1. TlLa₂AgS₄ [#63]: r2SCAN+rVV10 Tl 6s orbital occupancy per atom 1.9, centroid of the occupied Tl 6s PDOS (E_VBM = 0) -4.24 eV, Tl 6p orbital occupancy per atom 0.9, Ag 4d orbital occupancy per atom 9.8, centroid of the occupied Ag 4d PDOS (E_VBM = 0) -3.74 eV, La 5d orbital occupancy per atom 1.8
2. P4̄m2 Ga₂AsP(001) [zincblende (100)]/P6₃mc MgTe(112̄0) stack: r2SCAN+rVV10 with HSE06 band edges VBO (Ga₂AsP − MgTe) 0.855 eV, CBO (Ga₂AsP − MgTe) -0.498 eV
3. Y₂Br₂F [#12]: r2SCAN+rVV10 shifted to the HSE06 gap refractive index along the b axis at 589 nm 1.62, 589 nm refractive index along an indicatrix axis inclined at 23° to a 1.94, principal refractive index at 589 nm (axis inclined 60° to c) 2.59
4. Ag2HgGeTe3S [Cm], (010) surface, ending in Te over Ag, from the bulk band edges: HSE CBM depth below vacuum 5.02 eV
5. Pt₆In₂B [#225]: r²SCAN imaginary part of the interband dielectric function at 3 eV 10, imaginary part of the interband dielectric function at 5 eV 6.7
6. NdCrTeO6 [P-31c]: r2SCAN+U elastic shear modulus 69.7 GPa, elastic modulus 182 GPa, Poisson's ratio 0.30, crystal density 5.94 g cm⁻³, bulk modulus 151 GPa, Ranganathan–Ostoja-Starzewski anisotropy index 0.73
7. LaCmS₃ [#62]: HSE calculated electronic band gap 1.64 eV
8. SrCu₂O₃ [#65], (111) surface plane, outermost layer O, subsurface Cu, from the bulk band edges: HSE E_vac − E_VBM 5.43 eV
9. Mn2Fe3Pd3 [R-3m]: GGA-PBEsol (remark: not the ground state) magnetization M 2.05 μB/atom
10. Sc₃Co [#19]: r²SCAN Néel temperature 34 K, TMF 40 K, Curie-Weiss temperature θCW -17 K, magnon band width 69 meV
11. Hf₂CrN [#194]: MACE-MPA-0 (machine-learned potential) (remark: not the ground state) lowest zone-center optical phonon frequency (negative if imaginary) 30.93 1/cm
12. Cu5AgZn2 [Amm2]: r²SCAN plasma energy ħω_p 8.06 eV, √⟨v_F²⟩ 10.9 ×10⁵ m/s, ρ0λ product 8.67 ×10⁻¹⁶ Ω m², smallest intraband plasma frequency 7.40 eV, ωp,max 9.10 eV, resistivity scaling figure of merit ρλ for the best axis 6.95 ×10⁻¹⁶ Ω m²
13. Cu₄SnPbTe₆ [#8]: vdW-DF-cx density of states within about 0.4 eV of the Fermi energy 0.389 states/eV per atom
14. Sr₂AuAl [#160], (112̄0) surface plane, 4.5 Å film: r2SCAN+SOC (remark: doubtful: it includes the strain energy of another functional's geometry) γ_surf 0.64 J/m^2
15. triclinic magnesium pyrovanadate, Si_V, site 2i at 0.36 0.29 0.86: r2SCAN with HSE06 band edges (0/-) level relative to the valence band maximum 1.76 eV, (0/-) level's depth below the conduction band minimum 2.56 eV
16. Sr4SbPBr2 [I-4m2], at 4 GPa: GGA-PBEsol lowest zone-center optical phonon frequency (negative if imaginary) 54.46 1/cm